Crystal & System & Method & Remark & Result \\
\hline
monolayer ZrS3 on PdTe2 & - & r²SCAN+rVV10 with HSE06 band edges & this method failed a lab check: a barrier's change between two contacts, against spectra & electron barrier 0.253 eV; hole barrier 1.77 eV \\
P63/mmc Zn (0001) contact on P-31m SrSb2O6 (11-20) & - & r²SCAN+rVV10 with HSE06 band edges & this method failed a lab check: a barrier's change between two metals on one substrate & electron barrier 0.845 eV; hole barrier 4.01 eV \\
Co (0001)/Ti-terminated CaTiO3 (010) interface & - & r²SCAN+rVV10 with HSE06 band edges & - & electron barrier 0.48 eV \\
Sn_Si at the MoSi2(110)/Si(111) interface & 1.95×10¹⁴/cm² & DFT-r2SCAN & a nearly equal site gives another shift; an idealized interface; this method failed its lab check & electron barrier 0.27 eV; hole barrier 0.51 eV \\
I4/mcm Zr2Ni (101) contact on I-42m Cu2ZnGeSe4 (101) & - & r²SCAN+rVV10 with HSE06 band edges & this method failed a lab check: a barrier's change between two metals on one substrate & electron barrier -0.07 eV; hole barrier 0.87 eV \\
amorphous Zr0.8Si0.2O2 on InP & - & r²SCAN with hybrid band edges & a learned potential made the glass; this method failed its lab check & electron barrier 2.471 eV; hole barrier 2.301 eV \\
Fm-3m YP(100) on F-43m AlAs(100) & - & r²SCAN+rVV10 with HSE06 band edges & this method failed a lab check: a barrier's change between two metals on one substrate & electron barrier 1.66 eV; hole barrier 0.325 eV \\
V3Ir in contact with BP (110) & - & r²SCAN with HSE06 band edges & this method failed its lab check & electron barrier 1.29 eV; hole barrier 0.65 eV \\
CuAl2 in contact with diamond (001) & - & r²SCAN with HSE06 band edges & this method failed its lab check & electron barrier 4.68 eV; hole barrier 0.62 eV \\
V2Ga5 on GaN(000-1) & - & r²SCAN with HSE06 band edges & this method failed its lab check & electron barrier 0.17 eV; hole barrier 2.98 eV \\
P63/mmc AuSn(10-11) on P-4m2 Ga2AsP(100) [zincblende (110)] & - & r²SCAN+rVV10 with HSE06 band edges & this method failed a lab check: a barrier's change between two metals on one substrate & electron barrier 1.27 eV; hole barrier 0.49 eV \\
P-6m2 NbN (10-10) contact on I-42d CuBSe2 (110) & - & r²SCAN+rVV10 with HSE06 band edges & this method failed a lab check: a barrier's change between two metals on one substrate & electron barrier 1.81 eV; hole barrier 0.53 eV \\
NiGa in contact with ZnSe (001) & - & r²SCAN with HSE06 band edges & this method failed a lab check: a barrier's change between two contacts on one III–V crystal; this method failed a lab check: a barrier's change between two nitrides or other such compounds on Si or Ge & electron barrier 0.904 eV; hole barrier 1.39 eV \\
P6/mmm ScB2 (0001) contact on P63mc AlN (0001)A & - & r²SCAN+rVV10 with HSE06 band edges & this method failed a lab check: a barrier's change between two metals on one substrate & electron barrier 3.07 eV; hole barrier 2.57 eV \\
Pm-3m YPd3 (110) contact on P-3m1 CaMg2N2 (10-11) & - & r²SCAN+rVV10 with HSE06 band edges & this method failed a lab check: a barrier's change between two metals on one substrate & electron barrier 1.98 eV; hole barrier 1.33 eV \\
monolayer PdSe2 on ZrSiTe & - & r²SCAN+rVV10 with HSE06 band edges & this method failed a lab check: a barrier's change between two contacts, against spectra & electron barrier 1.22 eV; hole barrier 1.02 eV \\
Fm-3m ZrN (100) contact on P63mc CdSe (11-20) & - & r²SCAN+rVV10 with HSE06 band edges & this method failed a lab check: a barrier's change between two metals on one substrate & electron barrier -0.27 eV; hole barrier 1.72 eV \\
IrGa on β-Ga2O3(010) & - & r²SCAN with HSE06 band edges & this method failed its lab check & electron barrier 0.35 eV; hole barrier 3.83 eV \\
CoP in contact with AlGaN2 (10-10) & - & r²SCAN with HSE06 band edges & this method failed its lab check & electron barrier 1.07 eV; hole barrier 3.12 eV \\
NiGe in contact with ZnTe (110) & - & r²SCAN with HSE06 band edges & this method failed a lab check: a barrier's change between two contacts on one III–V crystal; this method failed a lab check: a barrier's change between two nitrides or other such compounds on Si or Ge & electron barrier 0.990 eV; hole barrier 0.969 eV \\
Fm-3m Ag (111) contact on P212121 GeF2 (101) & - & r²SCAN+rVV10 with HSE06 band edges & this method failed a lab check: a barrier's change between two metals on one substrate & electron barrier 2.01 eV; hole barrier 3.14 eV \\
MgAg in contact with Si (111) & - & r²SCAN with HSE06 band edges & this method failed its lab check & electron barrier 0.54 eV; hole barrier 0.58 eV \\
Fm-3m Au (111) contact on I-42d ZnSiAs2 (110), lattice match 2 & - & r²SCAN+rVV10 with HSE06 band edges & this method failed a lab check: a barrier's change between two metals on one substrate & electron barrier 1.09 eV; hole barrier 0.601 eV \\
Immm V3B4 (110) contact on C2/m Sc2Si2O7 (010) & - & r²SCAN+rVV10 with HSE06 band edges & this method failed a lab check: a barrier's change between two metals on one substrate & electron barrier 2.12 eV; hole barrier 4.26 eV \\
P4/nmm HfSiS (001) contact on Fd-3m Gd2Ti2O7 (100) & - & r²SCAN+rVV10 with HSE06 band edges & this method failed a lab check: a barrier's change between two metals on one substrate; 4f levels left out & electron barrier 0.50 eV; hole barrier 3.99 eV \\
YGa2 in contact with O-terminated diamond (001) & - & r²SCAN with HSE06 band edges & this method failed its lab check & electron barrier 4.03 eV; hole barrier 1.27 eV \\
Co(0001) on AlF3(01−12) (rhombohedral trifluoride structure) & - & r²SCAN+rVV10 with HSE06 band edges & - & electron barrier 2.29 eV \\
MgY in contact with 3C-SiC (110) & - & r²SCAN with HSE06 band edges & this method failed its lab check & electron barrier 0.66 eV; hole barrier 1.56 eV \\
VCoSi in contact with GaN (10-10) & - & r²SCAN with HSE06 band edges & this method failed its lab check & electron barrier 0.81 eV; hole barrier 2.35 eV \\
interfacial Cl interstitial in C54-TiSi2(010) on Si(001) & 1.35×10¹⁴/cm² & DFT-r2SCAN & another sort of site lies lower; a lone dopant may differ; an idealized interface; this method failed its lab check & electron barrier 0.22 eV; hole barrier 0.56 eV \\
K in contact with GaP (001) & - & r²SCAN with HSE06 band edges & this method failed a lab check: a barrier's change between two contacts on one III–V crystal; this method failed a lab check: a barrier's change between two nitrides or other such compounds on Si or Ge & electron barrier 0.729 eV; hole barrier 1.51 eV \\
GaN–amorphous Sn0.9Mg0.1O1.9 interface & - & r²SCAN with hybrid band edges & a learned potential made the glass; this method failed a lab check: barrier for electrons & electron barrier -1.107 eV \\